* intermetallic Sc9HfZr2 in Immm: r²SCAN volume of the unit cell 576.4 Å³, number of formula units Z 2
* CaZn2PAs in P2/m: PBEsol volume of the unit cell 105.9 Å³, number of formula units Z 1
* thallium copper tin telluride Tl2Cu2SnTe4 in Ibam: r²SCAN volume of the unit cell 1106 Å³, number of formula units Z 4
* C15 LaPt2 in Fd-3m: r²SCAN volume of the unit cell 481.0 Å³, number of atoms in the cell 24
* potassium gallium oxide K3GaO3 in C2/m: r²SCAN volume of the unit cell 495.6 Å³, number of formula units Z 4, volume per atom 17.70 Å³
* samarium magnesium selenide Sm2MgSe4 in Fd-3m: r²SCAN volume of the unit cell (Z = 8) 1648 Å³
* intermetallic ThSc3PbBi3 in R3m: PBEsol volume of the unit cell (hexagonal axes) 668.9 Å³, number of formula units Z 3, volume per atom 27.87 Å³
* Sr4Sn2BiSbP4 in I4mm: PBE volume of the unit cell 708.9 Å³, number of formula units Z 2, volume per atom 29.54 Å³
* Ba3S2Se in P-6m2: PET-MAD-S 1.6 (machine-learned potential) volume of the unit cell (6 atoms) 204.7 Å³
* zircon-type erbium vanadate: revPBE+D3 volume of the unit cell 314.6 Å³, number of formula units Z 4
* potassium calcium magnesium phosphide K2CaMgP2 in P-4m2: HSE06 volume of the unit cell 167.9 Å³, number of formula units Z 1, volume per atom 27.98 Å³
* Na3Sn2ClF6 in R-3c: AM05 volume of the unit cell (hexagonal axes) 1295 Å³, number of formula units Z 6
* cadmium(II) selenide (CdSe) in R3m: PBEsol volume of the unit cell (hexagonal axes) 506.3 Å³, number of atoms in the cell 18, volume per atom 28.13 Å³
* intermetallic NbRh3Co3Al in Amm2: MACE-MPA-0 (machine-learned potential) volume of the unit cell (Z = 2) 215.0 Å³, volume per atom 13.43 Å³
* cubic strontium zirconium trioxide: r²SCAN+rVV10 volume of the unit cell 70.85 Å³, number of formula units Z 1
* sodium palladium iridium fluoride Na2PdIrF8 in P-1: r²SCAN volume of the unit cell 167.5 Å³, number of formula units Z 1